Calculated properties

In experiments on Cu10Sn3 (ζ-bronze, P63), the density is 8.95 g/cm³ (directly measured density). When zeta-Cu10Sn3 [P63/m] is calculated with r²SCAN, the energy above hull is 31 meV/atom, the cohesive energy is 3.72 eV/atom, the states at Fermi level is 0.22 per eV per atom, the unenhanced Sommerfeld coefficient is 6.6 mJ/(mol K²), the density is 9.14 g/cm³ and the formation energy with spin-orbit coupling is 0.033 eV/atom.
When Y3Sc4Rh4 [Immm] is calculated with r²SCAN, the energy above hull is 73 meV/atom, the cohesive energy is 5.28 eV/atom, the states at Fermi level is 0.67 per eV per atom, the unenhanced Sommerfeld coefficient is 17.4 mJ/(mol K²) and the density is 6.05 g/cm³.
When Al3 Fe1 Ru4 [P4/mmm] (-0.75% axial strain in the [001] direction) is calculated with PBEsol+DMFT, the electronic heat capacity coefficient γ is 23.440 mJ/(mol K²).
When K2 La1 O10 Sb3 [P23] is calculated with r²SCAN, quasi-harmonic to first order, at constant pressure, with the electrons' part, if any, the heat capacity at constant pressure at 300 K by r2SCAN is 310 J/(mol K).
When Pt1 Ru1 [R-3m] is calculated with PBEsol+DMFT, the electronic heat capacity coefficient γ is 8.764 mJ/(mol K²).
We ran r²SCAN on Au1 In1 Pd2 [Fm-3m] and found that its energy above hull is 34 meV/atom, its cohesive energy is 3.95 eV/atom, its states at Fermi level is 0.36 per eV per atom, its unenhanced Sommerfeld coefficient is 3.36 mJ/(mol K²), its density is 13.04 g/cm³ and its formation energy with spin-orbit coupling is -0.445 eV/atom.
We ran r²SCAN on SrLa2Pd [Cmcm] and found that its energy above hull is 89 meV/atom, its cohesive energy is 3.79 eV/atom, its states at Fermi level is 0.89 per eV per atom, its unenhanced Sommerfeld coefficient is 8.40 mJ/(mol K²) and its density is 5.58 g/cm³.
In the lab, TaB2 (P6/mmm) shows a cohesive energy of 7.269 eV per atom (derived from the formation enthalpy), a density of 12.6 g/cm³ (298 K) and a formation enthalpy of -50.2 kcal/mol. When hexagonal TaB2 is calculated with r²SCAN, the energy above hull is 64 meV/atom, the cohesive energy is 7.46 eV/atom, the states at Fermi level is 0.31 per eV per atom, the unenhanced Sommerfeld coefficient is 2.22 mJ/(mol K²), the density is 12.3 g/cm³ and the formation energy with spin-orbit coupling is -0.673 eV/atom.
We ran r²SCAN on Cu4 Mn1 Te4 [I-42m] and found that its energy above hull is 19 meV/atom, its cohesive energy is 3.28 eV/atom, its states at Fermi level is 0.47 per eV per atom, its unenhanced Sommerfeld coefficient is 9.99 mJ/(mol K²), its density is 6.47 g/cm³ and its formation energy with spin-orbit coupling is -0.178 eV/atom.
When As4 Ir3 Rh1 Sr2 [P-4m2] is calculated with r²SCAN, the energy above hull is 43 meV/atom, the cohesive energy is 4.91 eV/atom, the states at Fermi level is 0.42 per eV per atom, the unenhanced Sommerfeld coefficient is 10.0 mJ/(mol K²), the density is 10.19 g/cm³ and the formation energy with spin-orbit coupling is -0.715 eV/atom.
We ran r²SCAN on Au1 Ba6 Ir1 Pd2 [R3] and found that its energy above hull is 57 meV/atom, its cohesive energy is 3.53 eV/atom, its states at Fermi level is 0.57 per eV per atom, its unenhanced Sommerfeld coefficient is 13.4 mJ/(mol K²), its density is 5.91 g/cm³ and its formation energy with spin-orbit coupling is -0.416 eV/atom.
We ran PBEsol+DMFT on Al1 Co1 Ta1 [P-62m] and found that its electronic heat capacity coefficient γ is 3.582 mJ/(mol K²).
We ran r²SCAN on RbAg3Se2 [C2/m] and found that its vibrational entropy (50 K) is 73.2 J/(mol K), its vibrational entropy (100 K) is 150.6 J/(mol K), its vibrational entropy (200 K) is 246.0 J/(mol K), its vibrational entropy (298 K) is 303.6 J/(mol K), its vibrational entropy (600 K) is 407.4 J/(mol K) and its vibrational entropy (1000 K) is 483.6 J/(mol K).
We ran r²SCAN on La2OS2 [P21/c] and found that its isochoric heat capacity (50 K) is 30.0 J/(mol K), its isochoric heat capacity (100 K) is 69.5 J/(mol K), its isochoric heat capacity (200 K) is 103.0 J/(mol K), its isochoric heat capacity (298 K) is 114.0 J/(mol K), its isochoric heat capacity (600 K) is 122.0 J/(mol K) and its isochoric heat capacity (1000 K) is 123.5 J/(mol K).
When C1 Sb1 Ti2 [R-3m] is calculated with r²SCAN, the energy above hull is 55 meV/atom, the cohesive energy is 5.61 eV/atom, the states at Fermi level is 0.76 per eV per atom, the unenhanced Sommerfeld coefficient is 7.20 mJ/(mol K²), the density is 6.27 g/cm³ and the formation energy with spin-orbit coupling is -0.725 eV/atom.
We ran PBEsol+DMFT on Ga1 Ni2 Pd8 [C2/m] and found that its electronic heat capacity coefficient γ is 52.67 mJ/(mol K²).
We ran PBEsol+DMFT on Ag3 Pt6 Rh1 [P3m1] and found that its electronic heat capacity coefficient γ is 31.30 mJ/(mol K²).
When Mo13 Ta3 [Amm2] is calculated with r²SCAN, the energy above hull is 10 meV/atom, the cohesive energy is 6.16 eV/atom, the states at Fermi level is 0.51 per eV per atom, the unenhanced Sommerfeld coefficient is 19.0 mJ/(mol K²), the density is 11.6 g/cm³ and the formation energy with spin-orbit coupling is -0.101 eV/atom.
When In2 Ni1 Zr1 [Cmcm] is calculated with r²SCAN, the energy above hull is 84 meV/atom, the cohesive energy is 4.12 eV/atom, the states at Fermi level is 0.43 per eV per atom, the unenhanced Sommerfeld coefficient is 4.08 mJ/(mol K²) and the density is 8.40 g/cm³.
We ran r²SCAN, harmonic, at constant volume on Ca2 Ga1 Si3 [Imm2] and found that its harmonic heat capacity at 298 K by r2SCAN is 135.6 J/(mol K).
We ran r²SCAN on Al1 Bi1 Ir1 O6 [P-31c] and found that its vibrational entropy (50 K) is 16.2 J/(mol K), its vibrational entropy (100 K) is 48.6 J/(mol K), its vibrational entropy (200 K) is 115.2 J/(mol K), its vibrational entropy (298 K) is 174.6 J/(mol K), its vibrational entropy (600 K) is 306.9 J/(mol K) and its vibrational entropy (1000 K) is 415.8 J/(mol K).
When Au1 Pt2 Zn7 [P3m1] is calculated with r²SCAN, the energy above hull is 89 meV/atom, the cohesive energy is 2.82 eV/atom, the states at Fermi level is 0.28 per eV per atom, the unenhanced Sommerfeld coefficient is 6.6 mJ/(mol K²), the density is 10.66 g/cm³ and the formation energy with spin-orbit coupling is -0.300 eV/atom.
When Mg1 Se2 Sn1 [R-3m] is calculated with PET-OMAD-S (machine-learned potential), the entropy at 298.15 K is 162.32 J/(mol K).
We ran r²SCAN on Fe2 Ga8 Sm1 [Pbam] and found that its energy above hull is 24 meV/atom, its states at Fermi level is 0.23 per eV per atom, its unenhanced Sommerfeld coefficient is 5.9 mJ/(mol K²), its density is 7.63 g/cm³ and its net moment without 4f moments is 0.00 μB per formula unit.